{"formula": "α-quartz SiO2", "sg": "P3221", "case": "Hf on Si's site next to a vacancy of O", "xc": "HSE06", "Eb (Hf(Si)⁰ + V(O)⁰ ⇌ (Hf(Si)–V(O))⁰, positive = bound) [eV]": 0.06, "Eb (Hf(Si)⁰ + V(O)¹⁻ ⇌ (Hf(Si)–V(O))¹⁻, positive = bound) [eV]": 0.74}
{"formula": "Zn6Sb3AsO12", "sg": "Pc", "xc": "PBEsol", "effective mass of electrons [m₀]": 2.08}
{"formula": "Cs4AgI3", "sg": "Cmmm", "case": "at 8 gigapascals", "xc": "r2SCAN", "lowest zone-centre optic mode frequency (negative when imaginary) [cm-1]": -46.60}
{"formula": "Ca3Al2As4", "sg": "C2/c", "xc": "HSE06 + SOC", "intrinsic carrier conc. (T = 900 K) [cm⁻³]": 1.7e+15}
{"formula": "Rb2MgThTe4", "sg": "P2/m", "xc": "r²SCAN+rVV10", "electron occupation of the 4p subshell per rubidium atom": 6.0, "VBM-referenced center of mass of the occupied Rb 4p partial DOS [eV]": -11.02, "electron occupation of the 6d subshell per thorium atom": 2.3, "electron occupation of the 5f subshell per thorium atom": 0.6, "VBM-referenced center of mass of the occupied Th 5f partial DOS [eV]": -0.89, "electron occupation of the 5s subshell per tellurium atom": 1.8}
{"formula": "CuInHfSe3", "sg": "P21/m", "xc": "r2SCAN", "ratio of bulk to shear moduli (K/G)": 2.28, "P-wave velocity VP [km/s]": 2.93, "sound velocity vT (shear mode) [km/s]": 1.54, "average sound velocity [km/s]": 1.73, "ΘD [K]": 177, "glass limit of κ_lat [W/m-K]": 0.40}
{"formula": "RbICl4", "sg": "I4/mcm", "xc": "r²SCAN+rVV10", "distance to the convex hull [meV/atom]": 12, "atomisation energy per atom [eV/atom]": 2.31, "crystal density [g/cc]": 2.95, "SOC-corrected formation energy [eV/atom]": -1.059}
{"formula": "Sc2AlIn", "sg": "Fm-3m", "case": "on the lattice of Sc2ZnIn", "xc": "AM05", "remark": "without LO-TO splitting", "highest-frequency Γ mode without LO–TO splitting [cm-1]": 263}
{"formula": "Ni12PtSb3", "sg": "P4/mmm", "xc": "r2SCAN", "μ0M [T]": 0.12, "spin polarization ratio at the Fermi level [%]": -58}
{"formula": "Ag2PbHgBr6", "sg": "R3", "xc": "r²SCAN+rVV10", "electric field gradient Vzz at Pb [×10²¹ V/m²]": 4.42, "EFG asymmetry (Pb)": 0.00}
{"formula": "LaMgPt2P2", "sg": "P-3m1", "xc": "r2SCAN", "imaginary part of the dielectric constant due to interband transitions at 0.5 eV": 24, "imaginary part of the dielectric constant due to interband transitions at 0.75 eV": 29, "imaginary part of the dielectric constant due to interband transitions at 1 eV": 28, "imaginary part of the dielectric constant due to interband transitions at 1.25 eV": 17, "imaginary part of the dielectric constant due to interband transitions at 1.5 eV": 12, "imaginary part of the dielectric constant due to interband transitions at 2 eV": 10}
{"formula": "Ca2Au3ZnGa4", "sg": "P-4m2", "xc": "r2SCAN", "electron occupation of the 5d subshell per gold atom": 9.6, "band center ε_5d − EF of occupied Au states [eV]": -5.26, "electron occupation of the 3d subshell per zinc atom": 10, "band center ε_3d − EF of occupied Zn states [eV]": -7.49, "electron occupation of the 4s subshell per gallium atom": 1.4, "band center ε_4s − EF of occupied Ga states [eV]": -6.47}
{"formula": "HfFe5", "sg": "F-43m", "case": "at 5 gigapascals", "xc": "r²SCAN+rVV10", "atomic volume [A^3/atom]": 12.8}
{"formula": "Ba2CaSnTe4", "sg": "P2/m", "xc": "r²SCAN+rVV10 and r²SCAN", "dimensionless Fröhlich hole–phonon coupling constant": 2.12, "polaronic binding energy of a hole [meV]": 35, "polaron effective mass mp* (holes) [m₀]": 1.0, "averaged LO-phonon energy ELO [meV]": 16}
{"formula": "Ca2Pt4CuSb3", "sg": "P-4m2", "xc": "r2SCAN", "real part of the dielectric function at 633 nm": -3.3, "imaginary part of the dielectric constant at a wavelength of 633 nm": 13}
{"formula": "LaCo4Ga", "sg": "P-6m2", "xc": "r2SCAN", "atomic volume [A^3/atom]": 15.2}